DFT results

## Ir10 Mn1 Re1 [C2/m]
HSE06 results
density of states within about 0.4 eV of the Fermi energy: 0.605 states/eV per atom
spin polarization around the Fermi energy: 17.71 %
maximum atom-resolved spin moment: 4.096 μ_B

## ordered Mg0.5Zn0.5Pd [I4/mmm], neutral Mg vacancy, 32-atom simulation cell
v2-sregTM results
density of states within about 0.4 eV of the Fermi energy: 0.251 states/eV per atom

## Ga1 Ir1 Mn2 [P4/mmm], Ge incorporated on the Ga sublattice, on 1 of 8 sublattice sites
PBEsol results
remark: not the ground state; doubtful: the average over energy may be far from the value at the Fermi level itself, and can even change the other way
density of states within about 0.4 eV of the Fermi energy: 0.858 states/eV per atom
spin polarization around the Fermi energy: 5.87 %

## Al6 Ir1 Ni1 Rh4 [I4/mmm]
HSE06 results
density of states within about 0.4 eV of the Fermi energy: 0.260 states/eV per atom
Voigt–Reuss–Hill shear modulus: 102.0 GPa
E_VRH: 264.1 GPa
elastic stiffness constant C11: 371.9 GPa
elastic stiffness constant C12: 124.9 GPa
elastic stiffness constant C13: 145.4 GPa

## Rh7Ni [Immm]
PBEsol results
density of states within about 0.4 eV of the Fermi energy: 1.449 states/eV per atom
spin polarization around the Fermi energy: -1.09 %
maximum atom-resolved spin moment: 0.794 μ_B

## B20 NiSi [P213], Be substituting for Si, 1 in 16
PBEsol results
density of states within about 0.4 eV of the Fermi energy: 0.319 states/eV per atom

## Ga1 La2 Zn7 [P-4m2]
r²SCAN+SOC results
density of states within about 0.4 eV of the Fermi energy: 0.533 states/eV per atom

## MoWIrPt5 [Amm2], 1 + 1 superlattice
PBEsol results
density of states within about 0.4 eV of the Fermi energy: 0.812 states/eV per atom

## HfTiZr6Pd4 [I4mm]
r²SCAN-L results
density of states within about 0.4 eV of the Fermi energy: 0.757 states/eV per atom
mixing enthalpy with respect to P4mm HfZr3Pd2 and P4mm TiZr3Pd2: 3.891 meV/atom

## As4 Ca2 Cu1 Pt3 [P-4m2], neutral As vacancy (site 3 of 3), 30-atom simulation cell
OFR2 results
density of states within about 0.4 eV of the Fermi energy: 0.434 states/eV per atom

## Ca2 S6 Sc3 [C2/m]
r²SCAN+D3(BJ)-ATM results
density of states within about 0.4 eV of the Fermi energy: 0.304 states/eV per atom

## CoMn [P4/mmm]
PBEsol+SOC results
density of states within about 0.4 eV of the Fermi energy: 1.519 states/eV per atom
maximum atom-resolved spin moment: 2.740 μ_B
max. abs. orbital moment on a single atom: 0.078 μ_B

## Co2 Ga1 Y2 [C2/m], Ge incorporated on the Ga sublattice, on 1 of 6 sublattice sites
BEEF-vdW results
density of states within about 0.4 eV of the Fermi energy: 0.971 states/eV per atom
spin polarization around the Fermi energy: -17.22 %
maximum atom-resolved spin moment: 0.589 μ_B

## C4 Hf1 Nb3 [Cmmm]
SG4 results
density of states within about 0.4 eV of the Fermi energy: 0.336 states/eV per atom

## In3GaTe4 [Cmmm]
HSE06 results
density of states within about 0.4 eV of the Fermi energy: 0.370 states/eV per atom

## Au3 In1 Sn4 Sr2 [P-4m2]
PBEsol results
density of states within about 0.4 eV of the Fermi energy: 0.288 states/eV per atom